[Boltzmann equation in r2SCAN] Ca3N2 [C2/m], temperature: 300: average κL at 300 K (BTE, r2SCAN) = 2.97 W m-1 K-1, 300 K lattice thermal conductivity (LTC) in the lowest-κ direction from r2SCAN Boltzmann transport calculations = 2.33 W m-1 K-1, r2SCAN Boltzmann-transport lattice thermal conductivity anisotropy (highest/lowest direction) at 300 K = 1.53, mean phonon Γ/ω (r2SCAN, 300 K) = 4.2 %, off-diagonal share of κ_lat at 300 K with the r2SCAN meta-GGA = 24 %